* Cu2MnSe3SnTe in #8: HSE06 calculated band gap 0.83 eV
* diboron trioxide in #9: HSE06 calculated band gap 9.84 eV; vs experimental value: B2O3 (amorphous): optical gap 7.2 eV
* C13H13ClFNO6 in #4: HSE06 calculated band gap 3.94 eV
* BiCaCl6Cs in #149: r²SCAN+rVV10 calculated band gap 4.52 eV
* AgBr6RbSn2 in #146: HSE06 calculated band gap 2.55 eV
* CaLaMnC2 in Pnma: r2SCAN calculated band gap 0.00 eV
* praseodymium oxide iodide in #129: r²SCAN+rVV10 (remark: 4f levels left out) calculated band gap 4.03 eV
* AmFr2O3 in #36: r2SCAN calculated band gap 0.49 eV